{"formula": "zinc blende CuCl", "sg": "F4̄3m", "xc": "HSEsol", "ΔEf [eV/atom]": -0.66, "measured": "formation enthalpy -136 kJ/mol (cubic)"}
{"formula": "Ir4 Y1 Zn8", "sg": "I4/mmm", "xc": "r2SCAN", "real part of the relative permittivity at 633 nm": -4.5, "ε2 at 633 nm": 7.8}